{"compound": "Nd2MoO4(SeO3)2", "space_group": "P-1", "method": "r2SCAN", "one-dimensional rms displacement of Nd atoms at 0 K [Å]": 0.033, "one-dimensional rms displacement of Mo atoms at 0 K [Å]": 0.036, "one-dimensional rms displacement of Se atoms at 0 K [Å]": 0.037, "one-dimensional rms displacement of O atoms at 0 K [Å]": 0.062}
{"compound": "CdCu₂GeSe₃S", "space_group": "Cm, no. 8", "system": "at 300 K", "method": "r2SCAN", "phonon frequency at 50% of cumulative κ_lat (grain size 100 nm) [cm-1]": 36, "phonon frequency at 90% of cumulative κ_lat (grain size 100 nm) [cm-1]": 83}